Simulation summary

* terbium formate (space group R3m): r2SCAN shifted to the HSE06 gap (remark: 4f levels left out) direct absorption edge (α = 1 μm⁻¹) 6.12 eV, calculated absorption onset energy minus bandgap 0.24 eV, direct absorption edge (α = 10 μm⁻¹) 7.01 eV, 589 nm absorption coefficient due to k-conserving transitions 0.00 per μm, ideal solar cell efficiency for a 0.5 μm thick absorber with direct absorption only 0.0 %
* SnHfSSe₃ (space group Cm): optB86b-vdW (remark: doubtful) me* 0.40 m_e
* Fe₂NbSr₃O₉ (space group P3̄m1): GGA-PBEsol E_f -2.46 eV/atom
* WO3 (space group P21/c), Y on W's site: r2SCAN with HSE06 band edges unpaired-electron count n_unp at a net charge of +2 1, unpaired-electron count n_unp at a net charge of 0 1, unpaired-electron count n_unp at a net charge of -1 0.00, unpaired-electron count n_unp at a net charge of -3 0.00
* Ir₂PdTa₃ (space group P4/mmm): HSE calculated electronic band gap 0.00 eV
* Cd₂Pb₂S₃Te (space group P1), neutral cadmium-on-lead antisite (Cd_Pb) (next to 5 S and 1 Te), 32-atom cell, μi = μi(pure element): r²SCAN E_form 0.00 eV
* barium disilicide (space group P4₃32), titanium replacing barium (Ti_Ba), sublattice concentration 1/8: GGA-PBEsol energy of substitution 2.51 eV
* Al₃Rh₂ (space group I4/mmm): RPA@r2SCAN E_f -0.87 eV/atom
* Ni2GaP (space group P21/c): r²SCAN (ρλ)_max (worst transport axis) 20.3 ×10⁻¹⁶ Ω m²
* Mo₈BeCa₇Sr₄Ba₁₂O₄₈ (space group Cm), temperature: 300: self-consistent phonons (a learned potential corrected by r2SCAN, on DFT's structure as the potential relaxed it when warm) SCPH stabilisation temperature with a machine-learned force field corrected to the r2SCAN level 1080 K, lattice anharmonicity σ at 300 K (SCPH with an r²SCAN-corrected force field, zero-point effects omitted) 0.27
* rock-salt LaAs (space group Fm-3m), electrons: r2SCAN with spin–orbit coupling (remark: The undoped crystal's own electrons and holes change the coefficient by 10 μV/K or more up to 10¹⁹ per cm³ at 300 K, up to 10²⁰ at 600 K and up to 10²⁰ at 900 K, and the second set's often at heavier doping and lower temperature too. Those values hang on the overlap, and on giving electrons and holes the same relaxation time. r2SCAN can close a real gap. HSE06 gives these bands no gap) maximum power factor per unit relaxation time (PF/τ) for Seebeck magnitudes ≥ 100 μV/K at 600 K 19 ×10¹⁰ W/(m K² s), maximum power factor per unit relaxation time (PF/τ) for Seebeck magnitudes ≥ 100 μV/K at 900 K 35 ×10¹⁰ W/(m K² s)
* AlMo (space group Pmma): LDA average volume per atom 14.6 Å³ per atom